Computed values

YRuGa3 [No. 221], point defect V_Ru×, Ru-rich conditions / r2SCAN / unrelaxed formation energy 2.33 eV / change of net moment 0.0 μB
Ti3Se4 [No. 12], point defect V_Ti×, 2a position, fractional coordinates 0, 0, 0, titanium-rich environment / r2SCAN / unrelaxed formation energy 1.65 eV